DFT results

[r2SCAN+rVV10] TiI3Br (P21/m): cell volume V = 413.9 Å³, number of formula units Z = 2, volume per atom = 41.39 Å³
[GGA-PBEsol] Ca₂LaScCu₂Se₆ (Pm, #6): cell volume V (Z = 1) = 279.1 Å³, volume per atom = 23.26 Å³
[GGA-PBE] Sc₂WB₆ (P6/mmm, #191): cell volume V (9 atoms) = 83.79 Å³
[r2SCAN meta-GGA] Ca3TeO6 (R3): cell volume V (hexagonal axes) = 401.4 Å³, number of formula units Z = 3
[r2SCAN meta-GGA] CdMg₇S₆Se₂ (P3m1, #156): cell volume V (16 atoms) = 380.9 Å³, volume per atom = 23.80 Å³
[GGA-PBEsol] ZrTiPt₁₀ (C2/m, #12): cell volume V (24 atoms) = 366.4 Å³, volume per atom = 15.27 Å³
[r2SCAN meta-GGA] Sc₂Nb₅C₅ (P1̄, #2): cell volume V (12 atoms) = 159.7 Å³
[r2SCAN meta-GGA] LaPbO2Br (I4mm): cell volume V (10 atoms) = 223.4 Å³
[PET-OMat-S (machine-learned potential)] LaIr₄Ge₆ (I4̄2m, #121): cell volume V = 409.9 Å³, number of atoms in the cell = 22
[N12] In₃Se₂ (C2/m, #12): cell volume V = 267.7 Å³, number of atoms in the cell = 10
[GGA-PBE] Ba₂TiNbO₆ (P4/mmm, #123): cell volume V (10 atoms) = 135.7 Å³, volume per atom = 13.57 Å³
[GGA-PBEsol] Ni4Au5Sn3 (P3m1): cell volume V = 191.7 Å³, number of formula units Z = 1
[GGA-PBEsol] Gd₂GeSi (Amm2, #38): cell volume V (8 atoms) = 176.5 Å³
[GGA-PBE] TiCoSi (P6̄2m, #189): cell volume V (9 atoms) = 116.6 Å³, volume per atom = 12.96 Å³
[r2SCAN meta-GGA] Fe2Cu2Si (Cmcm): cell volume V = 229.8 Å³, number of formula units Z = 4
[r2SCANh] monoclinic silver(I,III) oxide: cell volume V = 108.2 Å³, number of formula units Z = 4, volume per atom = 13.53 Å³
[r2SCAN meta-GGA] GeC₂N₄ (Pn3̄m, #224): cell volume V (14 atoms) = 322.4 Å³, volume per atom = 23.03 Å³
[r2SCAN meta-GGA] LiZn₆Mo₁₆TcO₅₆ (P1, #1): cell volume V (Z = 1) = 1395 Å³
[MACE-MPA-0 (machine-learned potential)] LaHTeSe (Pm, #6): cell volume V (Z = 2) = 224.1 Å³
[PET-OMAD-S (machine-learned potential)] Sc₄AgRh₃ (Im3̄m, #229): cell volume V (16 atoms) = 268.9 Å³, volume per atom = 16.80 Å³
[PET-OMat-S (machine-learned potential)] BiRuFe2O6 (R3): cell volume V (hexagonal axes, 30 atoms) = 359.0 Å³
[Stillinger-Weber (force field)] Hg₃TeSe₂ (Pm, #6): cell volume V (Z = 2) = 359.0 Å³
[DFT-LDA] Sr3Al2Cd4 (C2/m): cell volume V = 463.5 Å³, number of atoms in the cell = 18
[vdW-DF-cx] CaBiS₂I (C2/m, #12): cell volume V = 563.8 Å³, number of atoms in the cell = 20
[N12] CsKPtC₂ (P3m1, #156): cell volume V = 133.9 Å³, number of atoms in the cell = 5
[r2SCAN meta-GGA] Ta₄WGeB₂ (I4/mcm, #140): cell volume V = 443.5 Å³, number of atoms in the cell = 32, volume per atom = 13.86 Å³
[GGA-PBE] Sc₂GaAl (Cmmm, #65): cell volume V = 153.6 Å³, number of atoms in the cell = 8, volume per atom = 19.20 Å³
[r2SCAN meta-GGA] VPd₇ (I4/mmm, #139): cell volume V = 235.2 Å³, number of atoms in the cell = 16
[r2SCAN meta-GGA] Sc₇Si₃ (R3̄, #148): cell volume V (hexagonal axes, 240 atoms) = 4994 Å³
[MACE-MPA-0 (machine-learned potential)] La₂Pt₃ZnSb₄ (P4̄m2, #115): cell volume V = 233.9 Å³, number of atoms in the cell = 10, volume per atom = 23.39 Å³
[vdW-DF-cx] Nb₃Se₄ (P6₃/m, #176): cell volume V = 304.2 Å³, number of atoms in the cell = 14, volume per atom = 21.73 Å³
[GGA-PBEsol] InGa₆P₃Sb₄ (R3m, #160): cell volume V (hexagonal axes) = 1076 Å³, number of atoms in the cell = 42, volume per atom = 25.63 Å³